orthorhombic BaSe2Zn(001) surface in Pnma, d_slab = 22.8 Å
functional: HSE06 hybrid DFT
calculated smallest direct gap: 2.558 eV